At the r²SCAN+rVV10 level, CeAcUS6 (P-31c) shows an energy of formation of -1.90 eV per atom.